Simulation summary

| Compound | Symmetry | System | Method | Total EPC strength |
|---|---|---|---|---|
| PbZr₂O₂ | No. 139 | - | linear response in r2SCAN | 0.68 |
| YSc₂Zr₂N₅ | No. 166 | spin-orbit: if heavy | linear response in r2SCAN | 0.50 |
| D88 Zr₅Si₃ | - | - | linear response in r2SCAN | 0.26 |
| Sc₃MgC₄ | No. 71 | - | linear response in r2SCAN | 0.33 |
| Nb4CoGe | P4/mcc | spin-orbit: if heavy | linear response in r2SCAN | 0.63 |